When Sn5Pd3Y2 (Cmc2_1) is calculated with Meep, on r²SCAN, the wire-grid polarization extinction ratio (PER) at 193 nm is 16.0 dB and the transmittance of the wire-grid polarizer at 193 nm is 29 %.